First-principles data

Compound & Space group & Case & Theory & Work function φ [eV] \\
\hline
In2SbSe(110) slab & P4/mmm & - & r2SCAN+rVV10 & 4.42 \\
Cu3PSe4(110) slab & I-42m & CuPSe2-terminated, with Se beneath & r2SCAN & 5.61 \\